First-principles data

crystal; symmetry; theory; bulk modulus B [GPa]
CaY6ThON7; P4/mmm; r2SCAN+rVV10; 167